r²SCAN predicts that CsLi(NH2)2 (P6222) has a cesium 5p occupation number per atom of 5.9, an occupied Cs 5p band centre relative to the VBM of -8.19 eV, a nitrogen 2p occupation number per atom of 4.5, an occupied N 2p band centre relative to the VBM of -2.50 eV, a hydrogen 1s occupation number per atom of 0.4 and an occupied H 1s band centre relative to the VBM of -5.69 eV.
r²SCAN gives La2CuZn7 (P-4m2, no. 115) a lanthanum 5d occupation number per atom of 2.9, an occupied La 5d band center relative to the Fermi level of -1.92 eV, a lanthanum 4f occupation number per atom of 0.2, an occupied La 4f band center relative to the Fermi level of -1.45 eV, a copper 3d occupation number per atom of 9.8 and an occupied Cu 3d band center relative to the Fermi level of -3.03 eV.
r²SCAN+rVV10 gives Zr3PoCl7 (P1) a zirconium 4d occupation number per atom of 2.7, a polonium 6p occupation number per atom of 4.2, an occupied Po 6p band centre relative to the VBM of -1.77 eV, a chlorine 3p occupation number per atom of 5.4 and an occupied Cl 3p band centre relative to the VBM of -4.57 eV.
r²SCAN+U gives K2Co3(SO4)3(OH)2·2H2O (Cmc21, no. 36) a sulfur 3p occupation number per atom of 1.2, an occupied S 3p band centre relative to the VBM of -6.96 eV, an oxygen 2p occupation number per atom of 5.0 and an occupied O 2p band centre relative to the VBM of -3.86 eV.
r²SCAN predicts that Ta2Nb4Au3C3 (C2/c, no. 15) has a tantalum 5d occupation number per atom of 3.8, an occupied Ta 5d band center relative to the Fermi level of -3.38 eV, a niobium 4d occupation number per atom of 4.1, an occupied Nb 4d band center relative to the Fermi level of -3.17 eV, a gold 5d occupation number per atom of 9.5 and an occupied Au 5d band center relative to the Fermi level of -4.81 eV.
r²SCAN gives LaAgAl3 (I-4m2, no. 119) a lanthanum 5d occupation number per atom of 2.3, an occupied La 5d band center relative to the Fermi level of -1.98 eV, a lanthanum 4f occupation number per atom of 0.1, an occupied La 4f band center relative to the Fermi level of -1.59 eV, a silver 4d occupation number per atom of 9.7 and an occupied Ag 4d band center relative to the Fermi level of -5.44 eV.
r²SCAN+U predicts that orthorhombic perovskite BaPuO3 has an oxygen 2p occupation number per atom of 4.9 and an occupied O 2p band centre relative to the VBM of -2.90 eV.
r²SCAN gives Sc4In3 (R-3, no. 148) a scandium 3d occupation number per atom of 1.8, an occupied Sc 3d band center relative to the Fermi level of -1.33 eV, an indium 5s occupation number per atom of 1.2, an occupied In 5s band center relative to the Fermi level of -5.89 eV, an indium 5p occupation number per atom of 2.6 and an occupied In 5p band center relative to the Fermi level of -2.22 eV.
r²SCAN gives Ca3PdGe3 (Cmcm) a palladium 4d occupation number per atom of 9.4, an occupied Pd 4d band center relative to the Fermi level of -3.16 eV, a germanium 4s occupation number per atom of 1.6, an occupied Ge 4s band center relative to the Fermi level of -8.35 eV, a germanium 4p occupation number per atom of 3.6 and an occupied Ge 4p band center relative to the Fermi level of -2.26 eV.
r²SCAN predicts that Sr2Ag4Sn3Ge (P-4m2, no. 115) has a germanium 4s occupation number per atom of 1.7, an occupied Ge 4s band center relative to the Fermi level of -8.00 eV, a germanium 4p occupation number per atom of 3.1 and an occupied Ge 4p band center relative to the Fermi level of -2.62 eV.
r²SCAN gives AgZnAlF6 (P-31c, no. 163) a silver 4d occupation number per atom of 10, an occupied Ag 4d band centre relative to the VBM of -0.54 eV, a zinc 3d occupation number per atom of 10, an occupied Zn 3d band centre relative to the VBM of -4.64 eV, an aluminum 3p occupation number per atom of 0.5 and an occupied Al 3p band centre relative to the VBM of -5.70 eV.
r²SCAN gives CsTaTeO6 (P312, no. 149) a cesium 5p occupation number per atom of 6.0, an occupied Cs 5p band centre relative to the VBM of -5.22 eV, a tantalum 5d occupation number per atom of 2.3, an occupied Ta 5d band centre relative to the VBM of -3.24 eV, a tellurium 5s occupation number per atom of 0.7 and an occupied Te 5s band centre relative to the VBM of -8.83 eV.
r²SCAN predicts that LaY3In4 (Pmma, no. 51) has a lanthanum 5d occupation number per atom of 2.4, an occupied La 5d band center relative to the Fermi level of -1.90 eV, a lanthanum 4f occupation number per atom of 0.1, an occupied La 4f band center relative to the Fermi level of -1.15 eV, an yttrium 4d occupation number per atom of 2.0 and an occupied Y 4d band center relative to the Fermi level of -1.88 eV.
r²SCAN gives MnNiPdAl (F-43m, no. 216) a manganese 3d occupation number per atom of 5.5, an occupied Mn 3d band center relative to the Fermi level of -3.11 eV, a nickel 3d occupation number per atom of 8.9, an occupied Ni 3d band center relative to the Fermi level of -2.09 eV, a palladium 4d occupation number per atom of 9.3 and an occupied Pd 4d band center relative to the Fermi level of -4.16 eV.
r²SCAN predicts that Fe3InSnS2 (R-3m, no. 166) has an iron 3d occupation number per atom of 6.7, an occupied Fe 3d band center relative to the Fermi level of -2.81 eV, an indium 5s occupation number per atom of 1.4, an occupied In 5s band center relative to the Fermi level of -5.44 eV, an indium 5p occupation number per atom of 2.0 and a tin 5s occupation number per atom of 1.6.
r²SCAN predicts that ScCo2Sn (Fm-3m, no. 225) has a tin 5p occupation number per atom of 3.3 and an occupied Sn 5p band center relative to the Fermi level of -3.76 eV.
r²SCAN predicts that La2PdGa3Ge4 (P-4m2, no. 115) has a lanthanum 5d occupation number per atom of 2.0, an occupied La 5d band center relative to the Fermi level of -2.96 eV, a lanthanum 4f occupation number per atom of 0.2, an occupied La 4f band center relative to the Fermi level of -1.62 eV, a palladium 4d occupation number per atom of 9.3 and an occupied Pd 4d band center relative to the Fermi level of -3.47 eV.
r²SCAN gives cubic NaMgF3 a fluorine 2p occupation number per atom of 5.8 and an occupied F 2p band centre relative to the VBM of -1.38 eV.
r²SCAN predicts that Ta4Nb3Pd (P4/mmm) has a tantalum 5d occupation number per atom of 3.9, an occupied Ta 5d band center relative to the Fermi level of -1.91 eV, a niobium 4d occupation number per atom of 4.3, an occupied Nb 4d band center relative to the Fermi level of -1.81 eV, a palladium 4d occupation number per atom of 9.1 and an occupied Pd 4d band center relative to the Fermi level of -4.12 eV.
r²SCAN predicts that Mo5MnRh6 (Cmmm) has a molybdenum 4d occupation number per atom of 5.1, an occupied Mo 4d band center relative to the Fermi level of -2.80 eV, a manganese 3d occupation number per atom of 5.5, an occupied Mn 3d band center relative to the Fermi level of -2.80 eV, a rhodium 4d occupation number per atom of 8.2 and an occupied Rh 4d band center relative to the Fermi level of -3.14 eV.
r²SCAN+rVV10 gives HoTe2O5Cl (P-1, no. 2) a chlorine 3p occupation number per atom of 5.6, an occupied Cl 3p band centre relative to the VBM of -1.61 eV, an oxygen 2p occupation number per atom of 5.0 and an occupied O 2p band centre relative to the VBM of -3.03 eV.
r²SCAN gives Ga4B6O15 (R3, no. 146) a gallium 4s occupation number per atom of 0.5, an occupied Ga 4s band centre relative to the VBM of -6.43 eV, a gallium 4p occupation number per atom of 0.8, an occupied Ga 4p band centre relative to the VBM of -4.46 eV, a boron 2p occupation number per atom of 1.0 and an occupied B 2p band centre relative to the VBM of -4.68 eV.
r²SCAN gives CaRh3GeSi (P-6m2, no. 187) a silicon 3p occupation number per atom of 2.7 and an occupied Si 3p band center relative to the Fermi level of -4.07 eV.
r²SCAN predicts that Zr5Ni2Ir (I4/mcm, no. 140) has a zirconium 4d occupation number per atom of 3.1, an occupied Zr 4d band center relative to the Fermi level of -2.03 eV, a nickel 3d occupation number per atom of 8.8, an occupied Ni 3d band center relative to the Fermi level of -2.36 eV, an iridium 5d occupation number per atom of 7.9 and an occupied Ir 5d band center relative to the Fermi level of -3.47 eV.